Computed values

1. PbSn3O4 (Pmm2), 2D sheet, 1-layer-thick film: LDA cleaving energy 0.48 J m-2
2. BiSb3Te6 (Cm), 2D sheet, 2-layer: PET-OMAD-S+D3(BJ) (machine-learned potential) cleaving energy 0.79 J m-2
3. boron nitride (BN) (P-6m2), 2D sheet, 2-layer: vdW-DF-cx cleaving energy 0.43 J m-2
4. GeSb2Se2Te2 (R3m), 2D sheet, 2-layer: LDA cleaving energy 0.53 J m-2
5. 6H-CdI2 (P-3m1), sheet, 2 layers: PBE+D3(BJ) cleaving energy 0.22 J m-2
6. HfPt3Se4Te4 (P3m1), sheet, 1 layer: r²SCAN+D3(BJ) cleaving energy 0.42 J m-2
7. BiSbSeTe2 (C2/m), sheet, 1 layer: PET-OMAD-S+D3(BJ) (machine-learned potential) cleaving energy 0.70 J m-2
8. WSSe (R3m), 2D sheet, 2-layer: PBE+D3(BJ) cleaving energy 0.63 J m-2
9. dibismuth tritelluride (Bi2Te3) (R-3m), 2D sheet, 3-layer: PET-MAD-S 1.6+D3(BJ) (machine-learned potential) cleaving energy 0.33 J m-2
10. InGaSeTe (R3m), 2D sheet, 2-layer: PBE+D3(BJ) cleaving energy 0.33 J m-2
11. Sn4S5Se3 (Cm), sheet, 1 layer: PBE+D3(BJ) cleaving energy 0.33 J m-2
12. TaSe2 (P63/mmc), sheet, 2 layers: LDA cleaving energy 0.25 J m-2
13. 3R-tungsten(IV) sulfide, 2D sheet, 2-layer: PBE+D3(BJ) cleaving energy 0.58 J m-2
14. MoSSe (P3m1), 2D sheet, 1-layer-thick film: rVV10 cleaving energy 0.46 J m-2
15. TiOCl (Pmmn), sheet, 2 layers: LDA cleaving energy 0.18 J m-2
16. gallium monosulfide (GaS) (R-3m), 2D sheet, 1-layer-thick film: PBE+D3(BJ) cleaving energy 0.30 J m-2
17. ordered InSe0.5S0.5 (R3m), 2D sheet, 2-layer: PBE+D3(BJ) cleaving energy 0.30 J m-2
18. HfSn2S4Se2 (Cm), 2D sheet, 1-layer-thick film: PBE+D3(BJ) cleaving energy 0.34 J m-2
19. LiOH (P4/nmm), sheet, 2 layers: SevenNet-l3i5+D3(BJ) (machine-learned potential) cleaving energy 0.46 J m-2
20. 1T-hafnium(IV) sulfide (P-3m1), 2D sheet, 2-layer: PET-OMat-S+D3(BJ) (machine-learned potential) cleaving energy 0.43 J m-2
21. NbSe2 (P63/mmc), sheet, 4 layers: PBE+D3(BJ) cleaving energy 0.60 J m-2
22. TaSnS2Se2 (Pm), sheet, 1 layer: r²SCAN+D3(BJ) cleaving energy 0.32 J m-2
23. BiSbSe2Te (R-3m), 2D sheet, 1-layer-thick film: PBE+D3(BJ) cleaving energy 0.43 J m-2
24. NbSeSBr2 (C2/m), sheet, 1 layer: r²SCAN+D3(BJ) cleaving energy 0.27 J m-2
25. HfPtSSe3 (Cm), 2D sheet, 2-layer: PBE+D3(BJ) cleaving energy 0.51 J m-2
26. PdNb2S6 (C2/m), 2D sheet, 1-layer-thick film: r²SCAN+rVV10 cleaving energy 0.37 J m-2
27. Janus SnSSe, 2D sheet, 2-layer: r²SCAN+D3(BJ) cleaving energy 0.30 J m-2
28. ordered WS1.2Se0.8 (Cm), 2D sheet, 2-layer: PET-OMAD-S+D3(BJ) (machine-learned potential) cleaving energy 0.91 J m-2
29. In3Ga3Se2Te4 (Cm), 2D sheet, 1-layer-thick film: PET-OMat-S+D3(BJ) (machine-learned potential) cleaving energy 0.28 J m-2
30. TiSnSSe3 (Pm), 2D sheet, 1-layer-thick film: PBE+D3(BJ) cleaving energy 0.39 J m-2
31. SnSb2Se2Te2 (R3m), sheet, 2 layers: vdW-DF-cx cleaving energy 0.51 J m-2
32. Td-tungsten(IV) selenide, 2D sheet, 1-layer-thick film: PET-OMat-S+D3(BJ) (machine-learned potential) cleaving energy 0.54 J m-2